Task: estimate the LDA result for SnGeS4 (Cmmm, #65).
Answer: unit cell volume (12 atoms) 250.3 Å³

Q: What does EAM (force field) give for Ti6W3Ni2Pd (Immm, #71)?
A: The cell volume V is 389.0 Å³ and the number of formula units Z is 2.

Task: estimate the PET-OMat-S (machine-learned potential) result for MnCu4Hg5 (P4/mmm, #123).
Answer: cell volume (Z = 1) 170.4 Å³ and volume per atom 17.04 Å³

Q: What does r2SCAN+rVV10 give for NiAlSb (P21/m, #11)?
A: The conventional cell volume (78 atoms) is 1425 Å³ and the volume per atom is 18.27 Å³.

Q: What does r2SCAN0 give for SmScO3 (Pnma)?
A: The cell volume V is 250.6 Å³ and the number of formula units Z is 4.

Task: estimate the r²SCAN result for Cu2GaAlSe4 (Ama2, #40).
Answer: unit cell volume 698.2 Å³ and number of atoms in the cell 32

Q: What does GGA-PBEsol give for CaSn4O9 (C2)?
A: The unit cell volume (28 atoms) is 417.6 Å³.

Q: What does r2SCAN+rVV10 give for monazite-type PbSeO4?
A: The unit cell volume is 354.1 Å³ and the number of atoms in the cell is 24.

Task: estimate the r2SCAN+D3(BJ) result for Mg2SeI2 (P-3m1, #164).
Answer: volume of the conventional unit cell (Z = 1) 140.7 Å³ and volume per atom 28.15 Å³

Q: What does r²SCAN give for MoPd3Cu2H (Pmm2, #25)?
A: The cell volume is 86.59 Å³ and the number of atoms in the cell is 7.

Task: estimate the PET-OMat-S (machine-learned potential) result for NaBeN (Cmce).
Answer: cell volume V 268.0 Å³, number of formula units Z 8 and volume per atom 11.17 Å³

Q: What does HSE12 give for La2NiAs2 (I4/mmm, #139)?
A: The unit cell volume is 269.1 Å³ and the number of formula units Z is 2.

Task: estimate the vdW-DF-cx result for zinc-blende AlP (F-43m).
Answer: cell volume V 164.9 Å³ and number of formula units Z 4

Q: What does PET-MAD-S 1.6+D3(BJ) (machine-learned potential) give for Sr2SH2 (I4/mmm, #139)?
A: The unit cell volume is 185.0 Å³ and the number of atoms in the cell is 10.

Task: estimate the vdW-DF-C09 result for BSe (Fmm2, #42).
Answer: unit-cell volume (Z = 8) 266.5 Å³

Task: estimate the r2SCAN+rVV10 result for K2CaSn (Fm-3m, #225).
Answer: unit cell volume (Z = 4) 583.8 Å³

Task: estimate the rSCAN result for Pb7Si (P-43m, #215).
Answer: cell volume (Z = 1) 312.0 Å³

Task: estimate the rSCAN result for Al4N2AsSb (P-42m).
Answer: unit cell volume (Z = 1) 132.4 Å³

Q: What does GGA-PBEsol give for Hf3Co2Zr2Si5 (Pmm2)?
A: The volume of the unit cell is 217.6 Å³, the number of atoms in the cell is 12 and the volume per atom is 18.14 Å³.

Task: estimate the PET-MAD (a learned potential that was trained on r2SCAN), at its own relaxed structure and not DFT's result for rock-salt SrS (Fm-3m).
Answer: cell volume V (8 atoms) 221.2 Å³

Task: estimate the r²SCAN result for NiPdAgIn (Pmmm, #47).
Answer: unit cell volume (4 atoms) 62.04 Å³

Task: estimate the r²SCAN result for CaRh3SnGe (P-6m2, #187).
Answer: cell volume V 110.8 Å³ and number of formula units Z 1

Q: What does PBEsol+U give for TeMoO6 (P4/mmm, #123)?
A: The unit cell volume (Z = 1) is 108.4 Å³.

Task: estimate the r²SCAN result for Ga2BAsSb2 (Imm2, #44).
Answer: volume of the conventional unit cell 276.9 Å³ and number of atoms in the cell 12

Q: What does r²SCAN give for LiPdGa2 (Fm-3m, #225)?
A: The volume of the unit cell is 228.2 Å³ and the number of formula units Z is 4.

Q: What does MACE-MPA-0 (machine-learned potential) give for CaYCu2Ga (Imm2, #44)?
A: The unit cell volume is 203.6 Å³ and the number of atoms in the cell is 10.

Q: What does PET-OMat-S (machine-learned potential) give for stannite-type Cu2ZnSnS4?
A: The volume of the conventional unit cell (Z = 2) is 325.3 Å³.

Task: estimate the r²SCAN result for Cr3B4 (Immm, #71).
Answer: cell volume V (Z = 2) 109.9 Å³

Q: What does GGA-PBEsol give for Cd4Se3S (P-43m, #215)?
A: The cell volume (8 atoms) is 218.7 Å³ and the volume per atom is 27.34 Å³.

Task: estimate the HSE06+D3 result for XeF2 (I4/mmm, #139).
Answer: conventional cell volume 138.0 Å³ and number of atoms in the cell 6

Task: estimate the GGA-PBEsol result for PbZnSeTe (R3m, #160).
Answer: unit cell volume (hexagonal axes, 12 atoms) 304.1 Å³

Task: estimate the r2SCAN+rVV10 result for CuSiO3 (Pmma, #51) (remark: not the ground state).
Answer: conventional cell volume (10 atoms) 112.0 Å³